Computed values

r2SCAN gives Sc2Zr2Tl4C3 (space group P-3m1, #164) a unit cell volume (22 atoms) of 422.0 Å³. SevenNet-l3i5 (machine-learned potential) predicts that HfZrNb2O8 (space group Pm) (remark: doubtful: it relaxed to a cell whose proportions differ from the given one's by over 8%) has a unit cell volume (12 atoms) of 142.1 Å³ and a volume per atom of 11.84 Å³. MACE-MPA-0 (machine-learned potential) predicts that CoCu8 (space group I4/mmm, #139) has a unit cell volume (Z = 2) of 214.5 Å³ and a volume per atom of 11.92 Å³. rMS-RPBEl predicts that Cd2HgZnS4 (space group P3m1, #156) has a unit cell volume of 197.6 Å³ and a number of formula units Z of 1. GFN1-xTB (tight binding) predicts that titanium (space group Ibam, #72) has a unit cell volume (12 atoms) of 225.9 Å³. PBEsol predicts that ScRh2Cu (space group P4/mmm) has a unit cell volume (4 atoms) of 56.34 Å³ and a volume per atom of 14.08 Å³. r²SCAN+rVV10 gives FeCuAsI (space group Cm) a unit cell volume of 180.4 Å³, a number of atoms in the cell of 8 and a volume per atom of 22.55 Å³. LAK predicts that LaLuAl2O6 (space group R32) has a unit cell volume (hexagonal axes) of 319.8 Å³ and a number of atoms in the cell of 30. r²SCAN+rVV10 gives HgCdTe2 (space group I-42d) a unit cell volume of 555.2 Å³, a number of atoms in the cell of 16 and a volume per atom of 34.70 Å³. MACE-MPA-0 (machine-learned potential) gives CoNiAl6 (space group P-6m2) a unit cell volume (Z = 1) of 112.1 Å³. PBEsol gives Ir2Si (space group Pnma, #62) a unit cell volume of 160.1 Å³ and a number of atoms in the cell of 12. r²SCAN+U gives Cs2V2ClF5 (space group Amm2, #38) a unit cell volume (Z = 2) of 412.8 Å³. r²SCAN+rVV10 predicts that CuMgMnPtSe4 (space group P3m1, #156) has a unit cell volume of 1531 Å³ and a number of formula units Z of 10. r2SCAN predicts that Cu2CdHfSe4 (space group P1, #1) has a unit cell volume of 393.0 Å³, a number of atoms in the cell of 16 and a volume per atom of 24.57 Å³. r²SCAN+D3(BJ)-ATM predicts that Y2O (space group Fddd, #70) has a unit cell volume of 479.0 Å³ and a number of formula units Z of 8. r2SCAN predicts that LiScGeO4 (space group Pnma) has a unit cell volume of 316.7 Å³ and a number of formula units Z of 4.